Compound & Space group & Case & Theory & Remark & Result \\
\hline
LaAg$_3$Au & I4mm & - & DFT-r2SCAN & - & average volume per atom 22.2 Å³/atom \\
Ta$_3$Mg & P4/mmm & on the lattice of Ta3In & PET-OMAD-S (machine-learned potential) & - & lowest optical-branch frequency at the BZ center (negative for an imaginary mode) 109.0 cm-1 \\
CaNbNO$_2$ & P4mm & - & TPSSh & - & theoretical min. direct gap 2.967 eV \\
ZnAlSbTe & R3m & Sb vacancy, in the growth that favours it most & r2SCAN+rVV10 with HSE06 band edges & further charges may be stable & defect formation energy of the -3 charge state for E$_F$ at the valence band edge 6.62 eV \\
BaFe$_4$O$_7$ & P6$_3$/m & - & HSE12 & not the ground state & theoretical band gap E$_g$ 3.31 eV \\
LaNbGe$_3$ & P6$_3$/mmc & - & DFT-r2SCAN & - & theoretical density 7.18 g cm⁻³; E$_{hull}$ (compound itself excluded from the hull) -29 meV atom⁻¹; cohesive energy of the solid 5.07 eV atom⁻¹; D(E$_F$) 0.52 per eV per atom \\
Fe$_4$ZnGaN$_2$ & P-6m2 & - & DFT-r2SCAN & - & bulk modulus 138 GPa \\
Y2Pd3Ga4 & Cmce & - & DFT-r2SCAN & - & average volume per atom 18.0 Å³/atom \\
WZrGe$_2$ & P-6m2 & - & DFT-PBEsol & - & c$_{33}$ 291.6 GPa; c$_{44}$ 109.7 GPa; directionally averaged bare plasma frequency 4.776 eV; unscreened plasma energy in the basal plane 5.297 eV; Drude ħω_p (c-axis component) 3.509 eV; ρ × λ (directional average) 13.83 10⁻¹⁶ Ω m² \\
Al$_5$Ge & Cmmm & - & DFT-r2SCAN & - & dimensionless electron–phonon coupling (EPC) strength λ 0.70; partial λ of the lowest three phonon branches relative to λ$_{tot}$ 42 %; superconducting transition temperature 4.2 K; superconducting critical temperature T$_c$ (anisotropic calculation) 4.5 K; McMillan superconducting critical temperature 4.8 K; Allen-Dynes superconducting critical temperature 5.0 K \\
gamma-Fe$_2$WO$_6$ & - & - & r2SCAN+U, with HSE06's ε∞ & - & maximum zone-center phonon frequency with LO-TO splitting 894 cm-1 \\
SnSbS2Br & P21/m, No. 11 & - & r2SCAN+rVV10 & - & ΔH$_f$ -0.44 eV atom⁻¹ \\